First-principles data

tetragonal Nb3CoMo4 (No. 123) by optB86b-vdW -> net magnetic moment 0.18 μB/atom
monoclinic Ge(SeO3)2 (No. 14), substitutional As impurity at the Ge site by r2SCAN with HSE06 band edges -> emission width at 300 K (hole capture at charge -1) 0.70 eV
tetragonal RbCaSb (No. 129) by r2SCAN+rVV10 -> mean on site force constant (Rb) 19 N/m, mean on site force constant (Ca) 72 N/m, mean on site force constant (Sb) 67 N/m
cubic Zr3VN4 (No. 221) by r2SCAN (remark: not the ground state) -> density of states within about 0.4 eV of the Fermi level 0.301 states/eV per atom, spin polarisation near the Fermi level 20.48 %, largest spin moment on one atom 2.221 μB, energy of mixing from ZrN and VN in the Fm-3m structure -14.69 meV/atom
orthorhombic Y2GaBi (No. 63) by r2SCAN+rVV10 -> states at the Fermi level per eV per atom of its element (Y 4d) 0.53, states at the Fermi level per eV per atom of its element (Ga 4s) 0.004, states at the Fermi level per eV per atom of its element (Ga 4p) 0.17, states at the Fermi level per eV per atom of its element (Bi 6s) 0.001, states at the Fermi level per eV per atom of its element (Bi 6p) 0.091
rhombohedral BaAl2Sb2O7 (No. 155), H at an interstitial site, optimal growth conditions for forming the defect by r2SCAN with HSE06 band edges (remark: further charges may be stable) -> formation energy with Fermi level at valence band top (charge +1) -1.39 eV, formation energy with Fermi level at valence band top (charge 0) 1.82 eV, formation energy with Fermi level at valence band top (charge -1) 4.88 eV
cubic Sc6Sn2O (No. 225) by r2SCAN -> formation energy -1.12 eV/atom
orthorhombic Sb4S2SeTe3 (No. 44) by PBEsol -> formation energy 0.01 eV/atom
NbCl4 (C2/m) by r2SCAN+rVV10 -> rms displacement along one axis at 298 K (Nb) 0.120 Å, rms displacement along one axis at 298 K (Cl) 0.147 Å
monoclinic BaAl2Ge2O8 (No. 15), substitutional Si impurity at the Al site, at (0.08, 0.13, 0.53), Wyckoff 8f, defect E_form minimized over allowed chemical potentials by r2SCAN with HSE06 band edges -> formation energy with Fermi level in mid gap -0.32 eV
Y4PdAl3 (P4/mmm) by r2SCAN -> interband ε2 (3 eV) 14, interband ε2 (5 eV) 6.0
Ti3Ir2Pt (P4/mmm), -1.2% biaxial strain in the (001) plane by PET-OMAD-S (machine-learned potential) (remark: without LO-TO splitting) -> highest zone-center phonon frequency 295 cm-1
tetragonal NOBrF4 (No. 108), external pressure of 1 GPa by PET-OMAD-S+D3(BJ) (machine-learned potential) -> volume 14.1 Å³/atom
cubic ruthenium disulfide (100)/tetragonal Si3Ge(110) [diamond structure (100)] interface by r2SCAN+rVV10 -> shortest distance across 2.17 Å, interface dipole 0.23 eV
C11H9AgCl4N2O2 (P21) by r2SCAN+rVV10 shifted to the HSE06 gap -> refractive index at long wavelengths 1.83, electronic permittivity 3.34, refractive index at 589 nm 1.88, birefringence at long wavelengths 0.214, birefringence at 589 nm 0.231, Abbe number 22
NbTe4 (P4/mcc) by PBEsol -> formation energy -0.35 eV/atom